Calculated properties

Ir2Ge3(11-23) [R-3c] by r²SCAN => work function 4.66 eV
Zn9Pd2Ca3(001) [Immm] by r²SCAN => work function 3.09 eV
MnGe [P4/mmm], (110) surface by r²SCAN => work function 4.16 eV
Nb4RhPt3 [C2/m], (001) surface, ending in half a plane of Pt over Nb, Pt, Nb and Rh by r²SCAN => work function 4.29 eV
CoFeMn(100) [Cmcm] by r²SCAN => work function 4.70 eV
Cu5Au4Ni(110) [P4/mmm], film thickness 8.2 Å by optPBE-vdW => work function 5.10 eV
CuIrCa4(001) [C2/c], film thickness 8.0 Å by HISS => work function 2.68 eV
rock-salt gallium monotelluride(110), terminated by a half-occupied layer of GaTe over GaTe by r²SCAN => work function 4.53 eV
NiAs-type scandium monotelluride(11-20), film thickness 14.1 Å by r²SCAN => work function 3.36 eV
Ga3Au4(001) [I4/mmm], terminated by Ga over Au by r²SCAN => work function 4.48 eV
Mn2TiB4(001) [Immm] by r²SCAN => work function 3.70 eV
Ga2Nb3(100) [P4/mbm], terminated by Ga over Nb by r²SCAN => work function 4.29 eV
NbMoS4, sheet, +2% biaxial strain in its plane by LDA => work function 6.34 eV
AgPd2Ca2(101) [Immm], terminated by a half-occupied layer of Ag over Ca by r²SCAN => work function 2.99 eV
Bi2AgAc(103) [P4/nmm] by r2SCAN+rVV10 => work function 3.89 eV
CeMg [P4/mmm], (211) surface, ending in CeMg over CeMg by r²SCAN => work function 3.00 eV
Fe4MnVSi2(11-20) [R-3m] by r²SCAN => work function 4.73 eV
ZnRh2LaSi(101) [P4/nmm], terminated by RhZn over Si by r²SCAN => work function 4.58 eV
RhScAs(10-10) [P-62m], terminated by RhScAs over Rh by r²SCAN => work function 4.14 eV
PtMn3(10-12) [P6_3/mmc] by r²SCAN => work function 3.93 eV
Pt3NiSi4(10-2) [P2_1/m], ISPIN = 1 by r²SCAN => work function 4.98 eV
CoTiGe(100) [Pnma], film thickness 9.2 Å by LDA => work function 3.04 eV
PdV2C(0001) [R-3m], terminated by V over C by r²SCAN => work function 4.70 eV
rock-salt ScSb [Fm-3m], (100) surface, ending in ScSb over ScSb by r2SCAN+rVV10 => work function 4.33 eV